Simulation summary

At the BEEF-vdW level, Hf8Ti4Os3Ru (I4/mmm) shows a cell volume V (Z = 2) of 594.4 Å³.
At the r2SCAN+rVV10 level, orthorhombic PbTh3Si4O16 (C222, #21) shows a unit cell volume of 623.0 Å³ and a number of formula units Z of 2.
At the PBEsol level, A15 Mo3Al (Pm-3n, #223) shows a unit-cell volume of 119.2 Å³ and a number of formula units Z of 2.
According to HSEsol, monoclinic Hf5Nb3In4 (Cm, #8) has a unit cell volume of 482.9 Å³ and a number of atoms in the cell of 24.
At the PBE level, hexagonal TaNb2N3 (P-6m2, #187) shows a cell volume (Z = 1) of 65.89 Å³ and a volume per atom of 10.98 Å³.
According to PET-MAD-S 1.6 (machine-learned potential), rhombohedral MoInO2 (R-3m, #166) has a cell volume V (hexagonal axes) of 155.9 Å³ and a number of formula units Z of 3.
According to PBE, trigonal InPN2 (P3m1, #156) has a volume of the unit cell (4 atoms) of 55.93 Å³ and a volume per atom of 13.98 Å³.
At the HSE06+D3(BJ) level, 2H-VS2 (P63/mmc) shows a volume of the conventional unit cell (Z = 2) of 97.95 Å³.
According to PBEsol, cubic V2Pt6B (Fm-3m, #225) has a cell volume V of 511.0 Å³ and a number of atoms in the cell of 36.
According to r2SCAN, tetragonal BaPdSnSi2 (I4mm, #107) has a unit cell volume of 225.3 Å³ and a number of formula units Z of 2.
At the HISS level, FeMn3B2 (Fmm2) shows a volume of the unit cell (Z = 4) of 198.9 Å³ and a volume per atom of 8.286 Å³.
At the r2SCAN+rVV10 level, cubic Rb2IrCl6 (Fm-3m, #225) shows a conventional cell volume of 931.0 Å³ and a number of formula units Z of 4.
At the r2SCAN level, tetragonal Nb5VSn2 (P-4m2, #115) shows a conventional cell volume (Z = 1) of 144.9 Å³ and a volume per atom of 18.11 Å³.
According to PBE, HfTi3O8 (C222) has a unit-cell volume of 295.7 Å³ and a number of atoms in the cell of 24.
According to r2SCAN+rVV10, Na2PuSn3Se6 (C2/m) has a volume of the conventional unit cell of 633.4 Å³ and a number of formula units Z of 2.
At the r2SCAN+D4 level, triclinic C2HNBr3 (P-1, #2) shows a volume of the unit cell of 289.7 Å³ and a number of formula units Z of 2.
At the HSE06 level, rhombohedral YAsO3 (R3m, #160) shows a volume of the conventional unit cell (hexagonal axes) of 260.9 Å³ and a number of formula units Z of 3.
According to PBEsol, Bi5As4Te (Immm) has a unit cell volume of 551.0 Å³ and a number of atoms in the cell of 20.
At the HSE06 level, tetragonal SrMg2Sn2 (I4/mmm, #139) shows a unit cell volume of 291.7 Å³ and a number of atoms in the cell of 10.
According to r2SCAN+rVV10, L12 Fe3Al (Pm-3m, #221) has a conventional cell volume of 47.95 Å³, a number of formula units Z of 1 and a volume per atom of 11.99 Å³.
According to r2SCAN+rVV10, tetragonal LaIrGe2Sn (I4mm, #107) has a unit cell volume of 214.7 Å³ and a number of formula units Z of 2.
According to r2SCAN, ZnHg3Se4 (Cm) has a volume of the conventional unit cell (16 atoms) of 443.1 Å³ and a volume per atom of 27.70 Å³.
At the PBE level, murdochite-type Ni6MnO8 (Fm-3m, #225) (remark: not the ground state) shows a conventional cell volume (Z = 4) of 591.5 Å³.
According to PET-OMat-S (machine-learned potential), orthorhombic Pt2Rh3Au4 (Fmm2, #42) has a unit-cell volume of 579.6 Å³ and a number of atoms in the cell of 36.
At the LDA level, monoclinic K2OsO2F4 (C2/m, #12) shows a volume of the unit cell (18 atoms) of 240.2 Å³ and a volume per atom of 13.35 Å³.
At the PBEsol level, rhombohedral PbSiGe2 (R3m, #160) shows a volume of the conventional unit cell (hexagonal axes) of 312.5 Å³, a number of formula units Z of 3 and a volume per atom of 26.04 Å³.
At the r2SCAN+rVV10 level, rhombohedral Ca4MgTe2S3 (R-3m, #166) shows a unit-cell volume (hexagonal axes, Z = 3) of 753.9 Å³.
At the r2SCAN level, rhombohedral ordered CdSe0.5Te0.5 (R3m, #160) shows a unit-cell volume (hexagonal axes, 12 atoms) of 384.0 Å³ and a volume per atom of 32.00 Å³.
At the BEEF-vdW level, tetragonal RbAgTe (P4/nmm, #129) shows a unit cell volume of 210.7 Å³ and a number of formula units Z of 2.
According to HSE06, trigonal LaHfBiO6 (P312, #149) has a cell volume of 135.5 Å³ and a number of atoms in the cell of 9.
According to PBEsol, tetragonal Ba4CaTl2Sb (I4/mcm, #140) has a unit cell volume of 1211 Å³, a number of atoms in the cell of 32 and a volume per atom of 37.83 Å³.
According to rigid-ion Morse (force field), Li2GeO3 (Cmc21) has a unit cell volume (24 atoms) of 264.2 Å³.